Computed values

Calculations on LaScIr2Al (I-4m2) with r2SCAN yield a R(450 nm) of 52 %, a R(550 nm) of 49 %, a R(633 nm) of 46 % and a R(650 nm) of 46 %.